{"compound": "Li3PaS4", "space_group": "P2/c", "method": "r2SCAN+rVV10", "total moment μ_tot [μB per formula unit]": 0.00}
{"compound": "Ba2YCuO4", "space_group": "P4/mmm", "method": "DFT-r2SCAN", "total magnetic moment [μB/formula unit]": 0.00}